[r²SCAN+rVV10] C₁₈H₃₂MnN₂O₈P₂ in P1̄, triclinic: m*h (23° off [11̄1̄]) = 21 m_0, m*h (16° off [011̄]) = 49 m_0
[r²SCAN with spin–orbit coupling] ZnBe₃O₄ in I4̄2m, tetragonal, electron carriers: Seebeck coefficient α for a doping density of 1e+18/cm³ at 900 K = -534 uV/K, Seebeck coefficient α for a doping density of 1e+19/cm³ at 900 K = -338 uV/K, Seebeck coefficient α for a doping density of 1e+20/cm³ at 900 K = -156 uV/K
[r²SCAN+rVV10 with HSE06 band edges] InSb₂S₄Cl in C2/m, monoclinic, F_S center, site 4i at 0.29 0 0.65: charge-state transition level (+/-) referenced to the VBM = 1.91 eV, charge-state transition level (+/-) under the CBM = 0.29 eV
[r²SCAN+U] CrO₂ in Cmcm, orthorhombic: calculated bandgap = 0.25 eV
[HSE06] TiCu4Al3 in I4/mmm (remark: doubtful: it relaxed to a cell whose proportions differ from the given one's by over 8%): lowest Γ-point phonon frequency excluding acoustic modes (imaginary reported as negative) = 97.80 1/cm
[r²SCAN+rVV10 shifted to the HSE06 gap] Cs₂CuCl₄ in Pnma, orthorhombic: calculated absorption onset energy minus bandgap = 0.04 eV, optical absorption edge at 10 μm⁻¹ (direct transitions only) = 2.66 eV, α_dir(589 nm) = 0.00 per μm, limiting efficiency of a 0.5-micrometre-thick solar cell based on the direct absorption spectrum = 9.9 %
[HSE06] Rb₂GeW₃O₁₂ in C2, monoclinic: calculated bandgap = 4.22 eV
[SevenNet-l3i5 (machine-learned potential)] Ba₂SrRuSe₆ in I4/m, tetragonal: lowest Γ-point phonon frequency excluding acoustic modes (imaginary reported as negative) = 16.24 1/cm
[r²SCAN with spin–orbit coupling] SrSnOTe in Pnma, orthorhombic: intrinsic Seebeck coefficient at 600 K = 44 uV/K, intrinsic Seebeck coefficient at 900 K = 29 uV/K
[rev-vdW-DF2] B1 ZnO: G_VRH = 66.44 GPa, modulus of elasticity (Hill average) = 176.8 GPa, νH = 0.331 [lab value: ZnO (P63mc): Poisson's ratio 0.348 (ceramic, 298 K, 1.8% porosity); ZnO (hexagonal, P63mc): shear modulus 45 GPa (polycrystal, 293 K); ZnO (wurtzite, P63mc): Young's modulus 124 GPa (Voigt average from measured single-crystal stiffnesses)]
[r2SCAN] RbLiI₂ in Immm, orthorhombic: V/N = 40.1 Å³ per atom
[a model fitted to full electron-phonon transport (PBEsol, on bands fitted to HSE06's, with spin-orbit coupling)] MgZn₃Te₄ in I4̄2m, tetragonal: maximum n-type power factor (direction-averaged, from a model fitted to full matrix elements) = 6.9 μW/(cm K²)
[HSE06] Cs₃Au₂Br in P4/mmm, tetragonal: calculated bandgap = 2.01 eV
[r²SCAN+U+rVV10] MnMo₂F₁₂ in P1̄, triclinic: avg. spin mag. moment per Mn (own + induced) = 5 μB, avg. spin mag. moment per Mo (own + induced) = 1 μB
[r2SCAN] ZrPd4Pt3 in Immm: shear modulus = 77.0 GPa, E-modulus = 205 GPa, transverse contraction ratio = 0.33, theoretical density = 14.6 g/cm^3, bulk modulus = 206 GPa, Ranganathan–Ostoja-Starzewski anisotropy index = 0.58
[r2SCAN] La₂Pd₄Ge₃P in P4̄m2, tetragonal: shear modulus = 34.8 GPa, E-modulus = 95.1 GPa, transverse contraction ratio = 0.36, theoretical density = 8.24 g/cm^3, bulk modulus = 117 GPa, Ranganathan–Ostoja-Starzewski anisotropy index = 0.15
[r2SCAN] Cu13Zn3 in P-6m2: Drude plasma frequency = 7.65 eV, Fermi-surface rms average of vF = 9.91 ×10⁵ m/s, bulk resistivity × electron mean free path = 8.69 ×10⁻¹⁶ Ω m², minimum unscreened plasma frequency = 7.55 eV, highest plasma frequency ωp in any direction = 7.86 eV, resistivity scaling figure of merit ρλ for the best axis = 8.37 ×10⁻¹⁶ Ω m²
[r2SCAN] Sr2FeN2 in P-1: valence band edge splitting ΔEv between spin channels = 0.04 eV, conduction band edge splitting ΔEc between spin channels = 0.62 eV
[r²SCAN+U shifted to the HSE06 gap] LiMgCrF₆ in P3̄1c, trigonal: optical absorption edge at 1 μm⁻¹ (direct transitions only) = 6.08 eV, calculated absorption onset energy minus bandgap = 0.11 eV, optical absorption edge at 10 μm⁻¹ (direct transitions only) = 8.28 eV, α_dir(589 nm) = 0.00 per μm, limiting efficiency of a 0.5-micrometre-thick solar cell based on the direct absorption spectrum = 0.0 %
[PBEsol] Hf₂WSSe₅ in P3m1, trigonal: DOS within ~0.2 eV of EF = 0.228 states/eV per atom
[r2SCAN] rocksalt KBr: bulk modulus B0 = 16 GPa [lab value: bulk modulus 14.8 GPa (NaCl structure, 298 K, adiabatic)]
[HSEsol] CdTaNi₂ in P4/mmm, tetragonal: calculated bandgap = 0.00 eV
[revTPSS] Fe₃Rh in I4/mmm, tetragonal: E_f = 0.06 eV per atom
[r2SCAN] RuCoSi₄ in R3̄m, rhombohedral, at 10 GPa: calculated bandgap = 0.00 eV